First-principles data

r2SCAN+rVV10 run on Cs2SeCl2F4 (I4/mmm) finished: average electron effective mass = 0.71 m_0